DFT results

| formula | symmetry | functional | volume [Å³/atom] |
|---|---|---|---|
| C₂₀H₃₂Cl₂CuN₄O₁₂ | P-1 | r²SCAN+rVV10 | 9 |